Calculated properties

Within Boltzmann transport with scattering in proportion to the density of states (r²SCAN's bands fitted to HSE06's, with spin-orbit coupling), cubic nickel diphosphide (temperature: 600, bands: hse06, doping: 21) is found to have a Seebeck coefficient α with DOS-proportional scattering at an n-type doping level of 10²¹ cm⁻³ and 600 K of -54 μV K⁻¹ and a thermoelectric power for 10²¹ holes/cm³ at 600 K assuming a relaxation time inversely proportional to the density of states of 22 μV K⁻¹.